Computed values

1. rhombohedral Ta2Fe3AlSb (R3m): r2SCAN meta-GGA bulk elastic modulus 207 GPa